compound, symmetry, system, theory, remark, result
magnesium titanium oxide (MgTi4O8), "F-43m, no. 216", -, r²SCAN, -, DOS within ~0.4 eV of E_F 0.357 states/eV per atom
C3 N2 Nb6, "C2/m, no. 12", -, r2SCAN+SOC, -, DOS within ~0.4 eV of E_F 0.382 states/eV per atom
Ti-W-Ir compound Ti6WIr5, "Cmmm, no. 65", "neutral Ir monovacancy (site 2 of 3), 36-atom host supercell", r²SCAN, -, DOS within ~0.4 eV of E_F 0.684 states/eV per atom
Ti-Nb-Co-Ni compound TiNb5Co3Ni3, "Imm2, no. 44", -, BEEF-vdW, -, DOS within ~0.4 eV of E_F 1.046 states/eV per atom
sodium scandium manganese selenide (Na2ScMnSe4), "P2/m, no. 10", -, r2SCAN+rVV10, -, DOS within ~0.4 eV of E_F 0.234 states/eV per atom; spin polarization near E_F 94.10 %; max. atomic spin moment m_s 4.040 μB
Co2 Ge1 Si1 Zr1, "I4mm, no. 107", -, r²SCAN, -, DOS within ~0.4 eV of E_F 0.557 states/eV per atom
zirconium iridium antimonide (Zr6IrSb2), "P31m, no. 157", "neutral Sb-on-Zr antisite defect (14-fold site), 27-atom host supercell", HISS, -, DOS within ~0.4 eV of E_F 0.493 states/eV per atom
Nb2GaC MAX phase, P63/mmc, -, OFR2, -, DOS within ~0.4 eV of E_F 0.411 states/eV per atom
YFe2Ge2, I4/mmm, -, r²SCAN, -, DOS within ~0.4 eV of E_F 0.662 states/eV per atom; spin polarization near E_F -35.81 %; max. atomic spin moment m_s 2.383 μB
Au2Ga2Sn, P63/mmc, "Al substituting for Ga, 1 in 12", LDA, -, DOS within ~0.4 eV of E_F 0.331 states/eV per atom
Al3 Co1 Ni2 Pt1 Ru1, "R3m, no. 160", periodic 1/1 multilayer, LDA, -, DOS within ~0.4 eV of E_F 0.810 states/eV per atom; spin polarization near E_F -30.97 %; max. atomic spin moment m_s 1.327 μB
C1 Hf2 Sn1, "R-3m, no. 166", "neutral C monovacancy, 28-atom host supercell", HSEsol, "doubtful: the average over energy may be far from the value at the Fermi level itself, and can even change the other way", DOS within ~0.4 eV of E_F 0.351 states/eV per atom